DFT results

Within HSE06, Th3O4NF (P3m1) is found to have a total magnetic moment per atom of 0.0 μB per atom.

Li3Co2O5 (lithium cobalt oxide) (C2, #5) was studied in r2SCAN+U, where its total magnetic moment per atom equals 0.0 μB per atom.

Within LDA, the Ti-Nb-Au compound Ti2NbAu (P42/mmc, #131) is found to have a total magnetic moment per atom of 0.0 μB per atom.

Nb5Se4 (niobium selenide) (I4/m, #87) was studied in r2SCAN+rVV10, where its total magnetic moment per atom equals 0.0 μB per atom.